Calculated properties

With G0W0 with the Bethe-Salpeter equation (from r2SCAN), we obtain for rhombohedral magnesium hafnate (space group R3c) a theoretical G0W0+BSE optical gap of 7.00 eV, a lowest G₀W₀-BSE excitation energy at Q = 0 of 7.02 eV and a theoretical exciton binding energy E_b accounted for in the optical band gap of 0.66 eV.